compound & symmetry & functional & wavelength at the reflectance minimum [nm] & reflectivity at the bottom of the spectral dip [%] \\
\hline
Al$_6$CaIr & P4/mmm, No. 123 & DFT (r2SCAN) & 620 & 44 \\